[HSE06 hybrid DFT] rubidium lithium aluminum chloride Rb₂LiAlCl₆ (#225): theoretical smallest direct gap = 5.52 eV
[r2SCAN meta-GGA] lanthanum manganese iron oxide La₃Mn₂Fe₃O₁₂ (#146): theoretical smallest direct gap = 1.57 eV
[r²SCANh] Cs2TiGe3O9 (P63/m): theoretical smallest direct gap = 4.69 eV, density ρ = 4.81 g/cm^3, signed distance to the hull of all other phases (positive above) = -22 meV atom⁻¹
[r2SCAN meta-GGA] LiUTaO6 (P312): theoretical smallest direct gap = 2.36 eV
[LAK] Na₅PSiZn (#187): theoretical smallest direct gap = 0.58 eV
[HSE06 hybrid DFT] BrF₃K₂Pd (#38): theoretical smallest direct gap = 2.49 eV
[HSE06 hybrid DFT] AuLaSSe (#57): theoretical smallest direct gap = 1.94 eV
[HSE06 hybrid DFT] AsBrGa₂Se (#31): theoretical smallest direct gap = 2.10 eV
[HSE06 hybrid DFT] F₃La₃O₃Sb (#166): theoretical smallest direct gap = 2.43 eV
[HSE06 hybrid DFT] ClOSc (#166): theoretical smallest direct gap = 6.00 eV
[HSE06 hybrid DFT] Rb2MgHgBr6 (C2/m): theoretical smallest direct gap = 2.96 eV
[r²SCAN+U+rVV10] manganese tantalum bromide MnTaBr₆ (#58): theoretical smallest direct gap = 0.45 eV